Computed values

Task: estimate the r²SCAN+rVV10+SOC result for a nanosheet of Hf2ZrNbS8 (space group Pm, #6) (1L).
Answer: cleavage energy 0.32 J/m2

Task: estimate the DFT-LDA result for a sheet of Bi2Sb2Se3Te3 (space group P2/m) (2 layers).
Answer: cleavage energy 0.29 J/m2